First-principles data

HgAg2GeTe2S2 in No. 5 by r2SCAN+rVV10 -> vibrational entropy at 50 K 87.2 J/(mol K), vibrational entropy at 100 K 169.6 J/(mol K), vibrational entropy at 200 K 282.4 J/(mol K), vibrational entropy at 298 K 356.0 J/(mol K), vibrational entropy at 600 K 492.0 J/(mol K), vibrational entropy at 1000 K 592.8 J/(mol K)
CoLaPN in No. 129 by r2SCAN -> energy above the convex hull 0.0 meV per atom, atomization energy per atom 5.48 eV per atom, total DOS at the Fermi energy 0.38 per eV per atom, Sommerfeld parameter γ from the bare DOS at EF 3.56 mJ/(mol K²), D_calc 6.96 g/cm³
IrMg2Ba in No. 63 by r2SCAN -> energy above the convex hull 18 meV per atom, atomization energy per atom 3.44 eV per atom, total DOS at the Fermi energy 0.56 per eV per atom, Sommerfeld parameter γ from the bare DOS at EF 5.28 mJ/(mol K²), D_calc 6.02 g/cm³, formation energy E_f calculated with spin–orbit coupling (SOC) -0.272 eV per atom
non-crystalline Al0.89Nb0.11O1.61 by r2SCAN+rVV10 (remark: a learned potential made the glass) -> phonon entropy Sph (T = 300 K) 1.65 k_B per atom, zero-point energy (ZPE) 88.9 meV per atom
Al2Sc6O in No. 225 by r2SCAN -> CV at 50 K 37.8 J/(mol K), CV at 100 K 117.0 J/(mol K), CV at 200 K 183.6 J/(mol K), CV at 298 K 204.3 J/(mol K), CV at 600 K 218.7 J/(mol K), CV at 1000 K 222.3 J/(mol K)
SrP in No. 189 by a learned potential, harmonic, at constant volume, on a structure that the potential relaxed and DFT didn't -> harmonic heat capacity at 298 K by a learned potential 46.4 J/(mol K)
Ti5Si2As in No. 140 by r2SCAN -> energy above the convex hull 15 meV per atom, atomization energy per atom 5.31 eV per atom, total DOS at the Fermi energy 0.85 per eV per atom, Sommerfeld parameter γ from the bare DOS at EF 16.08 mJ/(mol K²), D_calc 5.00 g/cm³
Sn2Ga2Ca3 in No. 12 by r2SCAN -> energy above the convex hull 37 meV per atom, atomization energy per atom 3.28 eV per atom, total DOS at the Fermi energy 0.30 per eV per atom, Sommerfeld parameter γ from the bare DOS at EF 4.97 mJ/(mol K²), D_calc 4.37 g/cm³, formation energy E_f calculated with spin–orbit coupling (SOC) -0.650 eV per atom